{"formula": "BaFeCd2H8", "sg": "P-3m1", "xc": "DFT (r2SCAN)", "V_zz at the Cd nucleus [×10²¹ V/m²]": -3.29, "EFG asymmetry parameter η at the Cd site": 0.00}
{"formula": "Cu2GaAlS4", "sg": "I-4", "xc": "DFT (r2SCAN)", "average linear TEC at T = 1000 K [10⁻⁶/K]": 10.2, "average linear TEC at T = 1300 K [10⁻⁶/K]": 10.2}
{"formula": "ordered chalcopyrite ZnSnP2", "xc": "MS2", "bulk modulus K [GPa]": 73, "measured": "bulk modulus 69.4 GPa (chalcopyrite, 298 K)"}
{"formula": "Mg7Pd2Ga2", "sg": "C2/m", "xc": "DFT (r2SCAN)", "size of the Ga NMR quadrupolar coupling C_Q [MHz]": 17.3, "highest Ga NQR frequency [MHz]": 9.20}
{"formula": "Na2ZrGe2O7", "sg": "P-1", "case": "at a temperature of 300 K", "xc": "DFT (r2SCAN)", "frequency at which the normalised accumulated lattice thermal conductivity reaches 50% [cm⁻¹]": 64, "frequency at which the normalised accumulated lattice thermal conductivity reaches 90% [cm⁻¹]": 292}
{"formula": "C2H3P", "sg": "Cmc2_1", "xc": "DFT (LDA)", "orientationally averaged effective hole mass (harmonic average) [m0]": 2.145}
{"formula": "In5GaAs6", "sg": "C222", "xc": "DFT (PBEsol)", "cell volume per atom [Å³ per atom]": 27.2}
{"formula": "Ta3Re2C3", "sg": "I4/mmm", "xc": "DFT (r2SCAN)", "G-modulus [GPa]": 212, "Young's modulus E [GPa]": 529}
{"formula": "ZnGaF5", "sg": "Immm", "xc": "DFT (r2SCAN)", "hydrostatic pressure coefficient of the energy gap [meV/GPa]": 27.9, "calculated ∂E_g/∂(ln V) [eV]": -2.97, "calculated slope of the minimum direct gap vs. ln(V/V_0) [eV]": -3.59, "modulus of hydrostatic compression [GPa]": 106}
{"formula": "LiBa2CuO4", "sg": "P4/mmm", "xc": "BEEF-vdW", "remark": "doubtful", "conduction-band effective mass [m0]": 1.37}
{"formula": "Ba2WO3F4", "sg": "Cc", "case": "migration of the barium vacancy, ion charge: 2, path: the easiest", "xc": "HSE06 on a learned potential's paths", "diffusion barrier [eV]": 1.22}
{"formula": "Cs3Na2NpCl9", "sg": "P-3m1", "xc": "r²SCAN+U", "formation energy per atom [eV per atom]": -2.20}
{"formula": "BaZn3V2O8(OH)2", "sg": "R-3m", "case": "Vac_V center", "xc": "r²SCAN with HSE06 band edges", "remark": "By its imaginary polar vibration the perfect crystal would distort at 0 K, and these numbers are for the undistorted form", "zero-phonon line energy E_ZPL for capture of a hole by the defect with charge 0 [eV]": 2.54, "relaxation energy E_rel (hole capture, initial charge 0) [eV]": 2.08, "mean phonon energy E_ph for capture of a hole by the 0 charge state [meV]": 29, "classical nonradiative hole-trapping barrier (defect charge 0 before capture) [eV]": 0.03}
{"formula": "KFeCr2O8", "sg": "C2/m", "xc": "r²SCAN+U shifted to the HSE06 gap", "long-wavelength refractive index": 2.09, "electronic dielectric constant": 4.35, "n(589 nm)": 2.21, "static electronic birefringence": 0.054, "birefringence Δn at 589 nm": 0.081, "V-number": 10}
{"formula": "ZnSc2(SeO3)4", "sg": "Pc", "xc": "DFT (r2SCAN)", "elastic stiffness constant C46 [GPa]": -4.3}
{"formula": "rhombohedral Ga2O3 (0001)/WSe2 (0001)", "xc": "r²SCAN+rVV10 with HSE06 band edges", "valence band step from WSe2 to Ga2O3 [eV]": -2.19, "conduction band step from WSe2 to Ga2O3 [eV]": 1.03}